Calculated properties

DFT-r2SCAN gives La3IrPd2Sn3 (space group #189) a real part of the dielectric constant at a wavelength of 633 nm of 6.1 and an imaginary part of the dielectric function at 633 nm of 21. DFT-r2SCAN gives Ni3AsP (space group #14) a formation energy of -0.36 eV atom⁻¹. r2SCAN+rVV10 gives C22H16N2O14 (space group P-1) a stiffness coefficient c44 of 15.8 GPa, a stiffness coefficient c55 of 8.0 GPa, a stiffness coefficient c66 of 13.7 GPa, a stiffness coefficient c14 of -1.5 GPa, a stiffness coefficient c15 of 3.5 GPa and a stiffness coefficient c16 of -5.0 GPa. AMSET without the carriers' screening of phonons (r2SCAN's bands fitted to HSE06's, with spin-orbit coupling) predicts that cadmium germanium phosphide chalcopyrite has a polar optical phonon (POP) fraction of intrinsic hole scattering at 900 K of 91 %, a best-to-worst-axis S²σ ratio at 900 K from AMSET, at the hole concentration that maximises the best-axis S²σ of 1.0, a maximum p-type power factor along the best axis at 900 K from AMSET of 40.6 μW/(cm K²), an AMSET-predicted p-type electrical conductivity at a carrier density of 10¹⁹ cm⁻³ and T = 900 K of 51 S/cm and an AMSET-calculated mobility at 900 K for a hole concentration of 10¹⁹ cm⁻³ of 32 cm2/V·s. DFT-r2SCAN predicts that Mo 3d in TiMoN2 (space group #123) (reference: molybdenum, in space group 229) has a binding energy EB (EF = 0) of 228.56 eV, a core-level shift of 0.66 eV, a core-level shift excluding final-state screening of 0.96 eV and a final-state contribution to the CLS of -0.30 eV. r2SCAN+rVV10 predicts that the point defect Sb_Ta in L21 TaCo2Al (1/8 substitution) has an energy of substitution of 1.90 eV. PET-MAD-S 1.6 (machine-learned potential) predicts that Sn4SPoTe2 (space group #42) has a mean atomic volume of 32.8 Å³/atom. DFT-r2SCAN predicts that Rh4Sn3Si (space group #6) has a maximum ρλ over the transport axes of 46.1 ×10⁻¹⁶ Ω m². vdW-DF3-opt1 gives Sr2PtH4 (space group #139) (-2% isotropic strain within the (001) plane) a minimum optical phonon frequency ω_min at the Γ point (imaginary modes negative) of 92.40 cm⁻¹. r2SCAN+rVV10 predicts that the Sn(101)/TaN(10-10) [P-62m] interface, coincidence cell 2 has a work of interfacial separation of 2.51 J/m2 and a shortest nearest-neighbor distance across the interface of 2.43 Å. r2SCAN with HSE06 band edges gives the point defect O_F in Pr5Si2O8(SeO3)3F (space group #2) a ZPL energy for electron capture by the 0 charge state of 4.27 eV, a reorganization energy for electron capture by the q = 0 defect of 1.37 eV, a mean phonon energy Eph for capture of an electron by the 0 charge state of 43 meV, a lower limit of the Huang-Rhys parameter for electron capture at q = 0 of 31.6 and a vertical emission energy for radiative electron capture by the 0 state of 2.90 eV. r2SCAN+rVV10 gives Li2B2O4(OH)4 (space group #14) (evaluated at temperature T = 300 K) a grain-interior phonon thermal conductivity parallel to b at 100 nm grain size of 2.9 W/(m·K) and a lattice thermal conductivity along the c axis within a single 100 nm grain of 2.9 W/(m·K). r2SCAN+rVV10 gives C14H12F2N4S2 (space group #2) a density of states effective mass for electrons of 5.0 m₀, an effective density of states for electrons at T = 300 K of 2.8e+20 cm⁻³, an energy distance from the lowest conduction band to the next of 0.00 eV, a hole effective mass mh* of 21 m₀, a valence-band density-of-states effective mass of 9.5 m₀ and an effective density of states in the valence band at 300 K of 7.4e+20 cm⁻³. DFT-HSE06 gives Cu2MnSiTe4 (space group I-42m) a calculated direct band gap of 1.52 eV and a calculated electronic band gap Eg with SOC included of 1.34 eV. DFT-r2SCAN gives MoSi2-type Ti2Zn a ħω_ph at 50% of cumulative ρ(77 K) of 13 meV. DFT-r2SCAN predicts that SrZnSi (space group P63/mmc) has a Drude plasma frequency of 1.75 eV, a Fermi velocity vF (rms) of 3.96 ×10⁵ m/s, an electrical resistivity times electron MFP of 73.7 ×10⁻¹⁶ Ω m², a smallest principal plasma frequency of 0.93 eV, a maximum plasma frequency of 2.04 eV and a ρλ product along the best axis of 56.8 ×10⁻¹⁶ Ω m². r2SCAN+U and HSE06 gives Cs2TlVF6 (space group #166) a frequency of the most intense IR-active phonon of 463 cm⁻¹, an integrated IR intensity (strongest peak) of 1663 km/mol, a total infrared absorption intensity of 3095 km/mol and a wavenumber of the highest-lying longitudinal polar phonon of 551 cm⁻¹. DFT-HSE06 predicts that Na2TiSnCl8 (space group #10) has a calculated direct band gap of 0.93 eV, a calculated electronic band gap Eg with SOC included of 0.91 eV and a calculated Eg^dir (with SOC) of 0.92 eV. r2SCAN+rVV10 predicts that Ba2LaGaS5 (space group #2) has a K/G of 1.94, a longitudinal speed of sound of 3.95 km/s, a shear sound velocity of 2.19 km/s, a vm of 2.44 km/s, a characteristic Debye temperature Θ of 240 K and an amorphous limit of the lattice thermal conductivity of 0.51 W/(m·K). DFT-r2SCAN predicts that Zr3RhCu2 (space group #65) has an interband ε2 at 3 eV of 8.9 and an interband ε2 at 5 eV of 11. DFT-HSE06 gives Th(SO4)(TeO3) (space group P21/c) a high-frequency relative permittivity of 3.46, an index of refraction of 1.86, an optical anisotropy Δn of 0.125, an electronic zero-frequency reflectivity R(0) of 0.090 and an electronic polarizability volume of 14.7 Å³ per formula unit. r2SCAN+rVV10 predicts that HfPb3O8 (space group #71) has a mean atomic volume of 13.6 Å³/atom. r2SCAN+rVV10 gives the Zn(0001)–Si-terminated La2SiO5(010) (X1 oxyorthosilicate type) interface a vertical distance across the interface of 2.29 Å. r2SCAN+rVV10 predicts that Rb2NbBr2Cl4 (space group #139) has an effective density of states in the valence band at 300 K of 3.1e+19 cm⁻³, a VB1–VB2 splitting in the spin channel of the VBM of 2.54 eV and a magnitude of the VBM offset between spin channels of 2.13 eV.